First-principles data

Calculations on monoclinic lithium zirconate with HSE06 yield a cell volume V of 242.4 Å³ and a number of atoms in the cell of 24.
With r2SCAN+rVV10, we obtain for OsAl15Bi8As8 (osmium aluminum bismuth arsenide) [C2, monoclinic] a cell volume V of 1711 Å³ and a number of formula units Z of 2.
With r2SCAN, we obtain for SrSc2In9 [P4/mmm] a cell volume V (12 atoms) of 292.4 Å³.
With MACE-MPA-0 (machine-learned potential), we obtain for the Pd-Cd-Cu compound PdCdCu3 [C2/c, monoclinic] a cell volume V of 287.1 Å³ and a number of formula units Z of 4.
With r2SCAN, we obtain for copper(I) tetracyanoborate [P-43m, cubic] a cell volume V of 156.2 Å³, a number of atoms in the cell of 10 and a volume per atom of 15.62 Å³.
Calculations on Ti3NiSi3 (titanium nickel silicide) [C2/m, monoclinic] with r2SCAN yield a cell volume V (28 atoms) of 395.6 Å³ and a volume per atom of 14.13 Å³.
Calculations on the Mn-Fe-Co-Ni compound MnFeCoNi [I-4m2, tetragonal] with LDA yield a cell volume V (Z = 2) of 79.70 Å³.
With LDA, we obtain for iron disilicide [Fm-3m, cubic] a cell volume V (Z = 4) of 150.3 Å³ and a volume per atom of 12.53 Å³.
With HSE06, we obtain for Sc2ZrN3 (scandium zirconium nitride) [I4/mmm, tetragonal] a cell volume V of 137.6 Å³ and a number of atoms in the cell of 12.
With r2SCAN, we obtain for LuPd3 [Pm-3m] a cell volume V (4 atoms) of 66.40 Å³.
With PBEsol, we obtain for cerium [P63/mmc, hexagonal] (remark: doubtful) a cell volume V (2 atoms) of 47.76 Å³.
With HSE06, we obtain for BePbSTe [I-4m2, tetragonal] a cell volume V (Z = 4) of 398.4 Å³ and a volume per atom of 24.90 Å³.